DFT results

Task: estimate the DFT (r2SCAN) result for tetragonal Al₅Ti₂Hf (I4/mmm, #139).
Answer: magnitude of CQ(Ti) 14.8 MHz and highest Ti NQR frequency 3.18 MHz

Task: estimate the r2SCAN+rVV10 result for orthorhombic CuAsTe₂ (Pnma, #62).
Answer: magnitude of CQ(Cu) 3.66 MHz and highest Cu NQR frequency 1.88 MHz

Q: What does DFT (r2SCAN) give for rhombohedral Ru₃UCs₂O₁₂ (R-3m, #166)?
A: The magnitude of CQ(Ru) is 89.9 MHz and the highest Ru NQR frequency is 25.9 MHz.

Q: What does DFT (r2SCAN) give for La2MgTiO6 (R-3)?
A: The magnitude of CQ(Mg) is 1.78 MHz, the highest Mg NQR frequency is 0.535 MHz, the zz component of the Ti electric-field-gradient tensor in its principal axis system is 0.94 ×10²¹ V/m², the quadrupole asymmetry parameter for titanium is 0.00, the magnitude of CQ(Ti) is 5.63 MHz and the highest Ti NQR frequency is 1.21 MHz.

Task: estimate the r2SCAN+U+rVV10 result for trigonal MnCaCs₂Br₆ (P-3m1, #164).
Answer: magnitude of CQ(Ca) 0.917 MHz, highest Ca NQR frequency 0.196 MHz, zz component of the Mn electric-field-gradient tensor in its principal axis system -0.084 ×10²¹ V/m², quadrupole asymmetry parameter for manganese 0.00, magnitude of CQ(Mn) 0.673 MHz and highest Mn NQR frequency 0.202 MHz

Q: What does DFT (r2SCAN) give for tetragonal Ru₂MnV₅ (I4/mmm, #139)?
A: The magnitude of CQ(Ru) is 14.1 MHz and the highest Ru NQR frequency is 4.23 MHz.

Task: estimate the r2SCAN+U+rVV10 result for monoclinic TiKCl₄ (C2/c, #15).
Answer: magnitude of CQ(Ti) 45.4 MHz and highest Ti NQR frequency 9.53 MHz

Q: What does DFT (r2SCAN) give for hexagonal Ba₃Ca₂P₃O₁₂F (P6₃/m, #176)?
A: The magnitude of CQ(Ca) is 3.28 MHz, the highest Ca NQR frequency is 0.702 MHz, the zz component of the P electric-field-gradient tensor in its principal axis system is 0.39 ×10²¹ V/m², the quadrupole asymmetry parameter for phosphorus is 0.55, the zz component of the F electric-field-gradient tensor in its principal axis system is 0.64 ×10²¹ V/m² and the quadrupole asymmetry parameter for fluorine is 0.00.